Computed values

When ordered Sn0.5Ge0.5S2 (P2221) (2:2 superlattice) is calculated with r²SCAN (remark: doubtful), the harmonic average of the effective mass of holes over crystal directions is 0.693 m_0.
When AgNaAl2Te4 (I-4) is calculated with AM05, the harmonic average of the effective mass of holes over crystal directions is 0.406 m_0.
When cadmium metaborate (CdB2O4) (I4/m) is calculated with r²SCAN, the harmonic average of the effective mass of holes over crystal directions is 1.502 m_0.
We ran PBEsol+U on KCuF6 (R-3) (remark: doubtful) and found that its harmonic average of the effective mass of holes over crystal directions is 6.979 m_0.
We ran TASK on orthorhombic perovskite barium metatitanate (+3.6% shear deformation between [001] and [010]) (remark: doubtful) and found that its harmonic average of the effective mass of holes over crystal directions is 1.298 m_0.
We ran rVV10 on C2H3N (Cmc21) (at 3 GPa) and found that its harmonic average of the effective mass of holes over crystal directions is 1.405 m_0.
We ran GFN1-xTB (tight binding) on B4P2AsSb (Pmm2) and found that its harmonic average of the effective mass of holes over crystal directions is 0.213 m_0, its Voigt–Reuss–Hill shear modulus is 115.9 GPa, its Young's modulus (Voigt–Reuss–Hill average) is 275.3 GPa, its Poisson's ratio (Hill) is 0.188 and its Vickers hardness HV from an empirical formula is 17.49 GPa.
We ran PBEsol on YLuPBiO8 (I-4m2) (remark: doubtful) and found that its harmonic average of the effective mass of holes over crystal directions is 6.116 m_0.
When Cd2HgZnTe4 (Cm) is calculated with GLLB-SC, the harmonic average of the effective mass of holes over crystal directions is 0.143 m_0.
When SrPbCl4 (R-3m) (1 + 1 superlattice) is calculated with PBEsol, the harmonic average of the effective mass of holes over crystal directions is 1.031 m_0, the Voigt–Reuss–Hill shear modulus is 13.81 GPa, the Young's modulus (Voigt–Reuss–Hill average) is 37.23 GPa, the Poisson's ratio (Hill) is 0.348, the longitudinal acoustic velocity (polycrystalline average) is 3.673 km/s and the vt (polycrystal) is 1.775 km/s.
When C16H4Cl4N4 (P-1) (at 2 GPa) is calculated with r²SCAN+D3(BJ)-ATM (remark: doubtful), the harmonic average of the effective mass of holes over crystal directions is 1.540 m_0.
When Ba4Ra2As3I3 (P-1) is calculated with r²SCAN (remark: doubtful), the harmonic average of the effective mass of holes over crystal directions is 1.779 m_0.
We ran r²SCAN on PbSbSe2I (C2/m) (at 3 gigapascals) and found that its harmonic average of the effective mass of holes over crystal directions is 0.496 m_0.
We ran PBEsol on Y6O6TeS2 (P-31m) and found that its harmonic average of the effective mass of holes over crystal directions is 0.648 m_0.
When Sr2AlNbO6 (Fm-3m) (+1.5% biaxial strain in the (111) plane) is calculated with BEEF-vdW (remark: doubtful: the result may have an error that comes from the set-up or the analysis), the harmonic average of the effective mass of holes over crystal directions is 1.291 m_0.
When Al4NP3 (Cm) is calculated with PBEsol, the harmonic average of the effective mass of holes over crystal directions is 0.366 m_0, the Voigt–Reuss–Hill shear modulus is 52.16 GPa, the Young's modulus (Voigt–Reuss–Hill average) is 133.4 GPa, the maximum phonon frequency at Γ (simulation cell) is 629.1 cm^-1, the Poisson's ratio (Hill) is 0.279 and the Vickers hardness HV from an empirical formula is 7.877 GPa.
When carbon dioxide-III (Cmce) (at 2 gigapascals) is calculated with EV93, the harmonic average of the effective mass of holes over crystal directions is 2.743 m_0.
We ran PBEsol+U on Zn2SnSe2S2 (C2) and found that its harmonic average of the effective mass of holes over crystal directions is 0.382 m_0.
We ran LDA on TlCdPCl6 (P312) and found that its harmonic average of the effective mass of holes over crystal directions is 1.171 m_0.
We ran SG4 on Rb2AuI (R-3m) (remark: doubtful) and found that its harmonic average of the effective mass of holes over crystal directions is 4.439 m_0.
When AgGa2AsTe2 (I-4m2) is calculated with r²SCAN (remark: doubtful: the gap is so narrow that the bands may be inverted), the harmonic average of the effective mass of holes over crystal directions is 0.079 m_0.
We ran LDA on MgCdZn2Te4 (I-4) and found that its harmonic average of the effective mass of holes over crystal directions is 0.212 m_0 and its ΔE_mix vs. I-42d MgZnTe2 and I-42d CdZnTe2 is 0.412 meV atom⁻¹.
We ran HISS on C5FeO5 (C2/c) ((001)-plane biaxial strain: -2%) (remark: doubtful) and found that its harmonic average of the effective mass of holes over crystal directions is 6.172 m_0.
When La2SeSO6Cl2 (Pm) is calculated with PBEsol (remark: doubtful), the harmonic average of the effective mass of holes over crystal directions is 6.991 m_0.